DFT results

Crystal, Symmetry, Method, Result
monoclinic TlMnNbTe3, P21/m, r2SCAN+rVV10, energy above the ground-state hull 43 meV per atom; atomization energy per atom 3.82 eV per atom; density of states at the Fermi level 0.21 per eV per atom; unenhanced Sommerfeld coefficient γ 3.00 mJ/(mol K²); density ρ 7.24 g/cm³; heat of formation with spin-orbit effects included -0.443 eV per atom
rhombohedral La2Pd15Au2, R-3m, r2SCAN, energy above the ground-state hull 24 meV per atom; atomization energy per atom 4.39 eV per atom; density of states at the Fermi level 1.04 per eV per atom; unenhanced Sommerfeld coefficient γ 46.4 mJ/(mol K²); density ρ 11.42 g/cm³; heat of formation with spin-orbit effects included -0.383 eV per atom
tetragonal In4Ga5Sn, P4/nmm, r2SCAN, energy above the ground-state hull 82 meV per atom; atomization energy per atom 2.62 eV per atom; density of states at the Fermi level 0.42 per eV per atom; unenhanced Sommerfeld coefficient γ 10.0 mJ/(mol K²); density ρ 6.67 g/cm³; heat of formation with spin-orbit effects included 0.081 eV per atom
tetragonal Mg2AgIn, P4/mmm, r2SCAN, energy above the ground-state hull 34 meV per atom; atomization energy per atom 2.31 eV per atom; density of states at the Fermi level 0.31 per eV per atom; unenhanced Sommerfeld coefficient γ 2.92 mJ/(mol K²); density ρ 5.57 g/cm³
monoclinic CsLi2(OH)3, P21/m, r2SCAN, entropy of lattice vibrations at 50 K 18.9 J/(mol K); entropy of lattice vibrations at 100 K 52.2 J/(mol K); entropy of lattice vibrations at 200 K 115.2 J/(mol K); entropy of lattice vibrations at 298 K 168.3 J/(mol K); entropy of lattice vibrations at 600 K 286.2 J/(mol K); entropy of lattice vibrations at 1000 K 383.4 J/(mol K)
orthorhombic Sc2ZrNiCu2Al3, Amm2, r2SCAN, energy above the ground-state hull 7 meV per atom; atomization energy per atom 4.66 eV per atom; density of states at the Fermi level 0.66 per eV per atom; unenhanced Sommerfeld coefficient γ 13.95 mJ/(mol K²); density ρ 5.07 g/cm³
orthorhombic In2SnGeP4, Fmm2, r2SCAN, energy above the ground-state hull 108 meV per atom; atomization energy per atom 3.29 eV per atom; density of states at the Fermi level 0.09 per eV per atom; unenhanced Sommerfeld coefficient γ 1.60 mJ/(mol K²); density ρ 4.69 g/cm³; heat of formation with spin-orbit effects included -0.099 eV per atom
Zn2(SO3)(SO4), P-1, r2SCAN, entropy of lattice vibrations at 50 K 19 J/(mol K); entropy of lattice vibrations at 100 K 63 J/(mol K); entropy of lattice vibrations at 200 K 145 J/(mol K); entropy of lattice vibrations at 298 K 213 J/(mol K); entropy of lattice vibrations at 600 K 364 J/(mol K); entropy of lattice vibrations at 1000 K 493 J/(mol K)
ScMn2P2, I4/mmm, PBEsol+DMFT, electronic specific-heat coefficient γ 20.840 mJ/(mol K²)
orthorhombic AgF2, Pbcn, r2SCAN+rVV10, Cv (T = 50 K) 18.3 J/(mol K); Cv (T = 100 K) 38.4 J/(mol K); Cv (T = 200 K) 59.1 J/(mol K); Cv (T = 298 K) 66.6 J/(mol K); Cv (T = 600 K) 72.6 J/(mol K); Cv (T = 1000 K) 74.1 J/(mol K)
orthorhombic SrMgInAl2, Imm2, r2SCAN, energy above the ground-state hull 17 meV per atom; atomization energy per atom 2.92 eV per atom; density of states at the Fermi level 0.25 per eV per atom; unenhanced Sommerfeld coefficient γ 2.90 mJ/(mol K²); density ρ 3.75 g/cm³
Sr3Pt3Si, C2/m, r2SCAN, energy above the ground-state hull 53 meV per atom; atomization energy per atom 4.80 eV per atom; density of states at the Fermi level 0.36 per eV per atom; unenhanced Sommerfeld coefficient γ 6.02 mJ/(mol K²); density ρ 8.29 g/cm³; heat of formation with spin-orbit effects included -0.894 eV per atom